Computed values

formula, symmetry, system, functional, result
BaSe3 (100), #113, "Se-terminated, with BaSe beneath", r²SCAN+rVV10, height of occupied surface states above the valence-band maximum (VBM) 0.28 eV; direction-averaged surface stress (tensile positive) 0.4 N/m
Sr2NiUO6, P21/c, "(001) surface, ending in half a plane of Sr2O2 over 2 O", r²SCAN+U, height of occupied surface states above the valence-band maximum (VBM) 0.39 eV; direction-averaged surface stress (tensile positive) 0.5 N/m
Gd2Ti2O7, Cmc21, "(100) surface, ending in Gd2Ti2O7 over Gd2Ti2O7", r²SCAN, height of occupied surface states above the valence-band maximum (VBM) 0.12 eV; direction-averaged surface stress (tensile positive) 1.9 N/m
ordered Ba0.8Ca0.2S (10-14), #166, "S-terminated, with Ba, S and Ba beneath", r²SCAN+rVV10, height of occupied surface states above the valence-band maximum (VBM) 1.05 eV; direction-averaged surface stress (tensile positive) -0.3 N/m
MnFeF5 (10-2), #15, "F-terminated, with MnFeF3 beneath", r²SCAN+U, height of occupied surface states above the valence-band maximum (VBM) 0.11 eV; direction-averaged surface stress (tensile positive) 0.7 N/m
Ba2ZnMoO6, Fm-3m, "(110) surface, ending in 2 O over Ba2ZnMoO2", r²SCAN, height of occupied surface states above the valence-band maximum (VBM) 0.50 eV; direction-averaged surface stress (tensile positive) 0.6 N/m
Ca2AlTaO6, P21/c, "(10-1) surface, ending in half a plane of O over half a plane of O, O, Ca2AlTa, O and 2 O", r²SCAN, height of occupied surface states above the valence-band maximum (VBM) 0.52 eV; depth of empty surface states below the conduction band minimum 0.13 eV; direction-averaged surface stress (tensile positive) 1.0 N/m
Mg2V2O7 (011), #15, "terminated by 2 O, with O beneath", r²SCAN, height of occupied surface states above the valence-band maximum (VBM) 0.31 eV; direction-averaged surface stress (tensile positive) 0.6 N/m
Ni2V2O7 (100), #14, "O-terminated, with O beneath", r²SCAN+U, height of occupied surface states above the valence-band maximum (VBM) 0.43 eV; direction-averaged surface stress (tensile positive) -0.2 N/m
BaCu(PO4)F, P212121, "(100) surface, ending in O over O", r²SCAN, height of occupied surface states above the valence-band maximum (VBM) 0.18 eV; depth of empty surface states below the conduction band minimum 0.22 eV; direction-averaged surface stress (tensile positive) 0.9 N/m
KGeON (120), #29, "terminated by K (out of KGe), with O, N, Ge (out of KGe) and K beneath", r²SCAN, height of occupied surface states above the valence-band maximum (VBM) 0.15 eV; depth of empty surface states below the conduction band minimum 0.40 eV; direction-averaged surface stress (tensile positive) 0.1 N/m